[r²SCAN+rVV10] Cl3Fr5I2 [C2/m, #12]: ΔE_hull = 72 meV atom⁻¹, ρ = 4.84 g/cm^3, SOC-corrected formation energy = -1.982 eV/atom
[r²SCAN+U] CrUO4 (chromium uranate) [Pbcn, #60]: O 2p electron count per atom (filled states) = 4.7, DOS-weighted average of E − E_VBM over occupied O 2p states = -3.40 eV
[r2SCAN meta-GGA] amorphous Al77B23 oxide (remark: a learned potential made the glass): dielectric constant κ (static) = 6.888
[r2SCAN meta-GGA] Li3La2NpS6 [C2/m]: volume per atom = 22.8 A^3/atom